Computed values

- NbMoB (Cmcm): r2SCAN CIELAB lightness L* 79, CIE a* 0.00, b* 3, CIELAB chroma C* 3
- C6H18Cl2N18NiO4 (P3): r²SCAN+rVV10 shifted to the HSE06 gap zero-frequency electronic refractive index 1.67, clamped-ion dielectric permittivity ε(∞) 2.80, index of refraction n for 589 nm light 1.69, long-wavelength birefringence 0.055, birefringence (λ = 589 nm) 0.059, Abbe number (νd) 55
- K2AgSb3O9 (Pn-3), fluorine at the oxygen position, 12f (0.61, 0.25, 0.25), growth conditions giving the lowest defect formation energy: r²SCAN with HSE06 band edges (remark: further charges may be stable) defect formation energy E^f for a mid-gap Fermi level 0.24 eV
- CaCoIrB2 (I-4m2), 193Ir Mössbauer spectroscopy: r2SCAN iridium isomer shift referenced to metallic iridium 1.28 mm/s
- CaMgSe2 (P4/mmm): r2SCAN root-mean-square displacement of calcium along the c axis at 298 K 0.093 Å, u_rms,⊥c(Ca, 298 K) 0.090 Å, root-mean-square displacement of magnesium along the c axis at 298 K 0.136 Å, u_rms,⊥c(Mg, 298 K) 0.140 Å, root-mean-square displacement of selenium along the c axis at 298 K 0.108 Å, u_rms,⊥c(Se, 298 K) 0.103 Å
- Ni14RuCu (Amm2): r2SCAN saturation magnetization 0.77 T, spin polarization P at the Fermi energy -72 %
- Ti5Ga2Te2 (Cmce): r2SCAN Ti 3d partial density of states at the Fermi level per eV per Ti atom 0.67, Ga 4s partial density of states at the Fermi level per eV per Ga atom 0.004, Ga 4p partial density of states at the Fermi level per eV per Ga atom 0.073, Te 5s partial density of states at the Fermi level per eV per Te atom 0.004, Te 5p partial density of states at the Fermi level per eV per Te atom 0.058
- MgV2S4 (Imm2), at 4 GPa: r2SCAN incompressibility 108 GPa
- Ag3Ga (Pmmn): r2SCAN density of states at the Fermi energy 0.31 per eV per atom
- CaTeO4 (Pbcn): r2SCAN incompressibility 95 GPa
- TaIrRhAl (R3m): N12 DOS within ~0.4 eV of EF 0.895 states/eV per atom
- RbSrBiBr6 (P-31c): r²SCAN+rVV10 average Bader volume of Rb 29.7 Å^3, average Bader volume of Sr 19.7 Å^3, average Bader volume of Bi 22.0 Å^3, average Bader volume of Br 45.0 Å^3
- spherocobaltite (CoCO3): r²SCAN+U me* 3.20 m_e
- Ti3O3N2 (Cmcm): r2SCAN rms displacement of Ti along the a axis at 298 K 0.064 Å, square root of the b-axis mean-square displacement of Ti at 298 K 0.061 Å, root-mean-square displacement of titanium along the c axis at 298 K 0.065 Å, rms displacement of O along the a axis at 298 K 0.100 Å, square root of the b-axis mean-square displacement of O at 298 K 0.073 Å, root-mean-square displacement of oxygen along the c axis at 298 K 0.067 Å
- NaTl3MnCl6 (R-3c): r²SCAN+U+rVV10 TCW -1.5 K
- CsSnTeS2 (P1): PBEsol polycrystalline transverse sound velocity 1.130 km/s, Debye temperature from elastic wave velocities 115.0 K
- Ba2Pt6GaSb (C2/m): r2SCAN Ba 5d partial density of states at the Fermi level per eV per Ba atom 0.15, Pt 5d partial density of states at the Fermi level per eV per Pt atom 0.24, Ga 4s partial density of states at the Fermi level per eV per Ga atom 0.019, Ga 4p partial density of states at the Fermi level per eV per Ga atom 0.26, Sb 5s partial density of states at the Fermi level per eV per Sb atom 0.040, Sb 5p partial density of states at the Fermi level per eV per Sb atom 0.40
- K2NaLiO2 (Ibam): r2SCAN energy separation ΔE to the next valence band 0.00 eV
- Na3Cd2OsO6 (C2/m): HSE06 calculated smallest direct gap 2.58 eV
- GaSe (P-6m2), Sb on Se's site, site 2i at 2/3 1/3 0.15: DD-RSH-CAM (-/0) thermodynamic transition level above the valence band edge 0.45 eV, (-/0) thermodynamic transition level below the conduction band edge 1.76 eV
- In2AlP2Sb (P-3m1): PET-MAD-S 1.6 (machine-learned potential) single-crystal elastic constant C44 28.67 GPa, Poisson's ratio (Hill) 0.342, polycrystalline P-wave velocity 4.274 km/s, polycrystalline transverse sound velocity 2.096 km/s, Debye temperature from elastic wave velocities 252.4 K
- Ag2ZnSiS2Te2 (Fmm2): r²SCAN-L formation energy per atom -0.32 eV atom⁻¹
- Fe3AlF12 (C2): r²SCAN+U net spin moment 0.00 μB/atom
- C12H2AgBr2N4 (P-1), electrons in the conduction band: HSE06 + spin-orbit coupling absolute Seebeck coefficient S(T = 900 K) at doping level N = 1e+18 cm⁻³ 41 μV/K, absolute Seebeck coefficient S(T = 900 K) at doping level N = 1e+19 cm⁻³ -21 μV/K, absolute Seebeck coefficient S(T = 900 K) at doping level N = 1e+20 cm⁻³ -235 μV/K, absolute Seebeck coefficient S(T = 900 K) at doping level N = 1e+21 cm⁻³ -72 μV/K